Computed values

At the r²SCAN level, potassium thallium vanadium selenide (K$_{2}$TlVSe$_{4}$) in I$\bar{4}$2m, tetragonal shows a mean electron effective mass of 1.28 m_e.

At the r²SCAN level, Co$_{3}$Ni intermetallic in Cmmm, orthorhombic shows an absorption of a small sphere in water (400 to 700 nm) of 13 μm²/μm³ and an absorption of a small sphere in water (700 to 1350 nm) of 3.6 μm²/μm³.

According to GGA-PBEsol, a neutral missing Ni atom (next to 5 Al, 3 Hf and 6 Ni) in HfNi$_{4}$Al$_{3}$ intermetallic in R$\bar{3}$m, rhombohedral (32 atoms per supercell) has a density of states within about 0.4 eV of the Fermi level of 0.514 states/eV per atom.

According to r²SCAN+rVV10 and r²SCAN, cubic antiperovskite Sr$_{3}$SbN has an electron Frohlich coupling of 0.922, an electron polaron binding of 31 meV, an electron polaron mass of 0.32 m_e, a hole Frohlich coupling of 1.05, a hole polaron binding of 35 meV and a hole polaron mass of 0.47 m_e.

According to r²SCAN+U, zinc iron rhodium oxide (Zn$_{2}$FeRh$_{3}$O$_{8}$) in R$\bar{3}$m, rhombohedral has a mean electron effective mass of 14.00 m_e.

According to r²SCAN with spin–orbit coupling, electrons in Ag3SnP7 in P21/m (remark: The undoped crystal's own electrons and holes change the coefficient by 10 μV/K or more up to 10¹⁹ per cm³ at 900 K, and the second set's often at heavier doping and lower temperature too. Those values hang on the gap, and on giving electrons and holes the same relaxation time. r2SCAN usually makes a gap too narrow. HSE06 gives these bands a gap of 1.09 eV) has a Seebeck coefficient at 600 K (doping 1e+18 per cm³) of -567 μV/K, a Seebeck coefficient at 600 K (doping 1e+19 per cm³) of -380 μV/K, a Seebeck coefficient at 600 K (doping 1e+20 per cm³) of -198 μV/K and a Seebeck coefficient at 600 K (doping 1e+21 per cm³) of -66 μV/K.

At the HSE06 with spin–orbit coupling level, electrons in Ba2YInSe5 in Cmc21 shows a Seebeck coefficient at 300 K (doping 1e+18 per cm³) of -326 μV/K, a Seebeck coefficient at 300 K (doping 1e+19 per cm³) of -148 μV/K and a Seebeck coefficient at 300 K (doping 1e+20 per cm³) of -50 μV/K.

At the r²SCAN+U level, potassium manganese protactinium oxide (KMnPaO$_{5}$) in C2/c, monoclinic shows an effective density of valence states at 300 K of 4.1e+19 per cm³, a distance to the next valence band of its spin of 0.54 eV and a distance to the valence top of the other spin of 1.41 eV.

At the r²SCAN level, barium yttrium platinum oxide (BaY$_{2}$PtO$_{5}$) in P4/mbm, tetragonal (for T = 300 K) shows a frequency below which heat is carried (50%) of 72 cm-1 and a frequency below which heat is carried (90%) of 321 cm-1.

At the r²SCAN+U level, sodium cobalt oxide (Na$_{3}$CoO$_{3}$) in P$\bar{1}$, triclinic shows a mean electron effective mass of 3.80 m_e.

According to r²SCAN+rVV10, cesium rubidium tungsten sulfide (CsRbWS$_{4}$) in P2$_{1}$/m, monoclinic (for T = 300 K) has a lattice thermal conductivity of 0.49 W/(m K), an isotopically pure lattice thermal conductivity of 0.49 W/(m K), a lattice thermal conductivity in 100 nm grains of 0.43 W/(m K), a lattice thermal diffusivity of 0.41 mm²/s, an isochoric heat capacity of 1.20 MJ/(m³ K) and a heat capacity weighted anharmonic linewidth percent of frequency of 5.8.

At the r²SCAN level, zirconium niobium carbide (Zr$_{3}$NbC$_{4}$) in R$\bar{3}$m, rhombohedral shows a formation energy of -0.92 eV/atom.

According to r²SCAN+U, potassium chromium oxide (KCr$_{3}$O$_{8}$) in C2/m, monoclinic has an electron mass (along b) of 2.5 m_e, an electron mass (at 18° from [10−1]) of 7.6 m_e and an electron mass (at 21° from the normal to the ab plane) of 15 m_e.

At the r²SCAN level, Ga$_{5}$Al$_{7}$ intermetallic in C2/m, monoclinic shows an elastic constant (C11) of 112 GPa, an elastic constant (C12) of 62.8 GPa, an elastic constant (C13) of 61.1 GPa, an elastic constant (C22) of 112 GPa, an elastic constant (C23) of 53.7 GPa and an elastic constant (C33) of 108 GPa.

According to r²SCAN, ScZr$_{2}$Co$_{2}$ intermetallic in P4/mbm, tetragonal has a field gradient Vzz (Sc) of 4.72 ×10²¹ V/m², a field gradient's asymmetry (Sc) of 0.00, a quadrupole coupling size (Sc) of 25.1 MHz, a highest NQR line (Sc) of 5.38 MHz, a field gradient Vzz (Zr) of 5.92 ×10²¹ V/m² and a field gradient's asymmetry (Zr) of 0.32.

According to r²SCAN, cobalt aluminum boride (Co$_{2}$AlB$_{2}$) in Cmmm, orthorhombic has a shear modulus of 118 GPa and a Young's modulus of 303 GPa.